AlBN2 (Pmn21), at 12 GPa by DFT (r2SCAN) → maximum distance from N to its first-shell neighbors 1.849 Å, relative change in volume ΔV/V0 -4.186 %